Calculated properties

- rhombohedral Ir4AgPt2Ru (space group R-3m): MACE-MPA-0 (machine-learned potential) unit-cell volume (hexagonal axes) 384.0 Å³, number of formula units Z 3
- tetragonal HgAgFrS2 (space group I-4m2): PET-MAD-S 1.6+D3(BJ) (machine-learned potential) volume of the conventional unit cell 274.1 Å³, number of atoms in the cell 10, volume per atom 27.41 Å³
- B4 ZnO: PBEsol unit cell volume (4 atoms) 47.11 Å³
- NaTbO2 (space group R-3m): r2SCAN volume of the unit cell (hexagonal axes) 167.3 Å³, number of atoms in the cell 12, volume per atom 13.94 Å³
- rhombohedral SnTiMg2O6 (space group R3): rigid-ion Morse (force field) unit cell volume (hexagonal axes) 330.0 Å³, number of formula units Z 3
- tetragonal Au2Sr5O8 (space group I4/mmm): r2SCAN volume of the unit cell (Z = 2) 451.2 Å³
- hexagonal SnCdSr (space group P63mc): PBEsol volume of the conventional unit cell 168.0 Å³, number of formula units Z 2, volume per atom 28.00 Å³
- hexagonal Pt3LiB (space group P-62m): r2SCAN unit cell volume (Z = 3) 206.5 Å³
- tetragonal Ti4SiBi2 (space group I4/mcm): PBEsol unit cell volume 527.4 Å³, number of atoms in the cell 28, volume per atom 18.83 Å³
- hexagonal CuNiBaSi (space group P63mc): r2SCAN volume of the unit cell 163.5 Å³, number of atoms in the cell 8
- cubic Pb3CdTe4 (space group Pm-3m): PET-OMAD-S (machine-learned potential) volume of the unit cell 256.0 Å³, number of formula units Z 1
- tetragonal NbAs (space group I41md): SevenNet-l3i5 (machine-learned potential) cell volume V (Z = 4) 142.8 Å³, volume per atom 17.85 Å³
- orthorhombic Hf23CuN12 (space group Pmm2): r2SCAN conventional cell volume (Z = 1) 549.0 Å³, volume per atom 15.25 Å³
- orthorhombic Al3In3P5As (space group Pmm2): MACE-MPA-0 (machine-learned potential) volume of the unit cell (12 atoms) 286.5 Å³
- rhombohedral PdGeO2 (space group R-3m): PBEsol unit cell volume (hexagonal axes) 144.4 Å³, number of formula units Z 3, volume per atom 12.03 Å³
- monoclinic Ta2Mg2O7 (space group P21/c): r2SCAN conventional cell volume (Z = 4) 498.1 Å³, volume per atom 11.32 Å³
- tetragonal Si2GeC (space group P-4m2): PBE+D2 volume of the unit cell 59.66 Å³, number of atoms in the cell 4, volume per atom 14.92 Å³
- orthorhombic Mo6B3C (space group Amm2): PBEsol unit cell volume (Z = 2) 221.1 Å³
- CsTi2W5Si14N28 (space group Pm): r2SCAN unit-cell volume (50 atoms) 661.0 Å³, volume per atom 13.22 Å³
- trigonal AlSiS3 (space group P-31m): SevenNet-0 (machine-learned potential) unit cell volume (Z = 2) 200.6 Å³, volume per atom 20.06 Å³
- CuPt-ordered Ga2PAs: PBE unit cell volume (hexagonal axes) 267.0 Å³, number of atoms in the cell 12, volume per atom 22.25 Å³
- monoclinic TiPuRbBr6 (space group Cc): r2SCAN+U+rVV10 volume of the conventional unit cell (36 atoms) 1313 Å³
- orthorhombic BrI (space group Cmcm): rev-vdW-DF2 (remark: doubtful: it relaxed to a cell whose proportions differ from the given one's by over 8%) conventional cell volume (8 atoms) 288.0 Å³
- orthorhombic CuTa (space group Pmmn): PET-MAD-S 1.6 (machine-learned potential) (remark: doubtful: it relaxed to a cell whose proportions differ from the given one's by over 8%) unit cell volume 60.03 Å³, number of atoms in the cell 4, volume per atom 15.01 Å³